Computed values

We ran GGA-PBEsol on AgNO3 (space group R3c) and found that its volume of the unit cell (hexagonal axes, 30 atoms) is 381.2 Å³.